WNi2Si3 [Pmc21] | DFT-PBEsol | volume of the conventional unit cell (12 atoms) 152.3 Å³
Rb3ReO2N2 [Pmn21] | DFT-PBE | volume of the conventional unit cell 399.2 Å³ | number of atoms in the cell 16 | volume per atom 24.95 Å³
HgAs2 [Fmmm] | LAK | volume of the conventional unit cell (Z = 4) 367.4 Å³
monoclinic Al4GaInSb4As2 [Cm] | PET-OMAD-S (machine-learned potential) | volume of the conventional unit cell (Z = 2) 665.9 Å³
tetragonal Hg4CdSe5 [I-4] | DFT-PBEsol | volume of the conventional unit cell 577.2 Å³ | number of formula units Z 2 | volume per atom 28.86 Å³
tetragonal Ga2SiTe [I-42d] | DFT-HSE06 | volume of the conventional unit cell (Z = 4) 414.7 Å³
ReO3-type tungstic oxide | DFT-PBE | volume of the conventional unit cell 56.00 Å³ | number of formula units Z 1
Mn8Co [I4/mmm] | DFT-r2SCAN | volume of the conventional unit cell 254.0 Å³ | number of atoms in the cell 18 | volume per atom 14.11 Å³
HfSe2Cl2 [P-1] | rVV10 | volume of the conventional unit cell (Z = 2) 255.3 Å³ | volume per atom 25.53 Å³
monoclinic Au2RbK3P2 [Pm] | DFT-HSE06 | volume of the conventional unit cell 235.6 Å³ | number of formula units Z 1
tetragonal Sn4Sc10N3 [I4/mmm] | DFT-r2SCAN | volume of the conventional unit cell 638.5 Å³ | number of formula units Z 2
monoclinic Ir6Ba7O19 [C2/m] | DFT-r2SCAN | volume of the conventional unit cell (64 atoms) 928.6 Å³
orthorhombic CoMn2Si3 [Cmmm] | CHGNet 0.3.0 (machine-learned potential) (remark: doubtful: it relaxed to a cell whose proportions differ from the given one's by over 8%) | volume of the conventional unit cell (12 atoms) 160.8 Å³
cubic In2Zn6N [Fm-3m] | r²SCAN+SOC | volume of the conventional unit cell (36 atoms) 564.1 Å³
Y2ScGaN4 [P2/m] | DFT-r2SCAN | volume of the conventional unit cell 101.1 Å³ | number of atoms in the cell 8 | volume per atom 12.63 Å³
rhombohedral SrAg4As2 [R-3m] | MACE-MPA-0 (machine-learned potential) | volume of the conventional unit cell (hexagonal axes) 450.6 Å³ | number of formula units Z 3
monoclinic ThCN [C2/m] | DFT-HSE06 | volume of the conventional unit cell (Z = 4) 201.7 Å³
trigonal Ge2BiGaS5 [P3m1] | r²SCAN+rVV10 | volume of the conventional unit cell 201.5 Å³ | number of atoms in the cell 9 | volume per atom 22.38 Å³
trigonal Ga3In3S3Te2Se [P31m] | SevenNet-0+D3(BJ) (machine-learned potential) | volume of the conventional unit cell (Z = 1) 316.7 Å³ | volume per atom 26.39 Å³
tetragonal NbMoHf [P4/nmm] | DFT-r2SCAN | volume of the conventional unit cell (Z = 2) 110.3 Å³ | volume per atom 18.38 Å³
orthorhombic SnAu2BaTe4 [I222] | GAM (remark: doubtful: it relaxed to a cell whose proportions differ from the given one's by over 8%) | volume of the conventional unit cell (16 atoms) 642.0 Å³
TlBH4 [Pnma] | DFT-r2SCAN | volume of the conventional unit cell 309.8 Å³ | number of formula units Z 4
tetragonal MoTi [I4/mmm] | DFT-HSE06 | volume of the conventional unit cell (Z = 8) 252.8 Å³ | volume per atom 15.80 Å³
rhombohedral ordered In0.5Al0.5P0.75Sb0.25 [R3m] | DFT-PBEsol | volume of the conventional unit cell (hexagonal axes, 24 atoms) 594.2 Å³ | volume per atom 24.76 Å³
trigonal TaW3S4Se4 [P3m1] | PBE+D3(BJ) | volume of the conventional unit cell 227.3 Å³ | number of atoms in the cell 12
InGa5N4As2 [P1] | PET-OMat-S (machine-learned potential) | volume of the conventional unit cell (12 atoms) 189.1 Å³
rhombohedral Pb4KCs3O6 [R3] | DFT-HSE06 | volume of the conventional unit cell (hexagonal axes) 1115 Å³ | number of formula units Z 3
monoclinic Sn2OBr2 [C2/m] | r²SCAN+rVV10 | volume of the conventional unit cell (20 atoms) 545.4 Å³
monoclinic CuCrP2S6 (copper chromium thiophosphate) [P21/c] | r²SCAN+rVV10 | volume of the conventional unit cell (40 atoms) 787.2 Å³
Mn2Co5As [P4/mmm] | DFT-r2SCAN | volume of the conventional unit cell (Z = 1) 94.08 Å³
antifluorite Mg2Ge [Fm-3m] | DFT (LDA) | volume of the conventional unit cell (12 atoms) 248.3 Å³
Cu2SbTe [P21/c] | DFT-r2SCAN | volume of the conventional unit cell (Z = 4) 380.5 Å³